DFT results

r²SCAN predicts that TaNbRuPt (space group Pmmm) has a volume per atom of 15.9 Å^3/atom. When GeAsS3 (amorphous) is measured, the refractive index is 2.369 (at 632.8 nm, before light exposure, film under 100 nm thick, ellipsometry). rev-vdW-DF2 gives monoclinic GeAsS₃ (space group C2/m) (at the lattice parameters of SiAsS₃) an onset energy of strong light absorption (abs. coeff. 10/μm) of 1.915 eV, a 589 nm reflectivity of 41.65 %, a refractive index at 589 nm of 4.464, a refractive index at 193 nm of 1.530 and a 193 nm extinction coefficient of 1.750. r²SCAN predicts that orthorhombic Na₂MgCl₄ (space group Pbam) has a Cl 3p electron count per atom (filled states) of 5.8 and an occupied Cl 3p band centre relative to the VBM of -1.17 eV. GGA-PBEsol predicts that Pb3Sn2S4Se (space group R3m) (+1.6% biaxial strain in the (0001) plane) has a min. optical phonon freq. at Γ (imag. as negative) of 15.64 cm-1.